Calculated properties

[OFR2] Zr3ScAu4 (space group I4mm): unit-cell volume = 311.5 Å³, number of formula units Z = 2
[r2SCAN+rVV10] Ra2Ag3CuSn2S8 (space group P1): volume of the unit cell = 406.4 Å³, number of formula units Z = 1
[DFT-PBEsol] CoNi2Si6 (space group Immm): cell volume (Z = 2) = 228.8 Å³
[DFT-r2SCAN] W5Cu (space group P4/mmm): volume of the conventional unit cell = 91.34 Å³, number of formula units Z = 1, volume per atom = 15.22 Å³
[DFT-r2SCAN] Ca2BeN2 (space group C2/m): volume of the unit cell = 289.0 Å³, number of formula units Z = 4
[DFT (LDA)] TiSi (space group Cmmm): volume of the conventional unit cell (Z = 2) = 55.25 Å³
[r2SCAN+D3(BJ)] SO2 (space group P212121) (remark: doubtful: two programs disagree under rVV10): cell volume = 206.5 Å³, number of atoms in the cell = 12
[PET-MAD-S 1.6+D3(BJ) (machine-learned potential)] La2S2HF (space group Ama2): conventional cell volume = 893.6 Å³, number of atoms in the cell = 48
[DFT-r2SCAN] Ag2PdO2 (space group Immm): unit-cell volume (10 atoms) = 133.2 Å³
[DFT (LDA)] CaCuP (space group P6_3/mmc): unit cell volume (6 atoms) = 103.1 Å³
[DFT-r2SCAN] monoclinic GdNbO4: volume of the unit cell = 304.7 Å³, number of atoms in the cell = 24
[DFT-r2SCAN] TlOCN (space group Ima2): unit-cell volume = 283.7 Å³, number of formula units Z = 4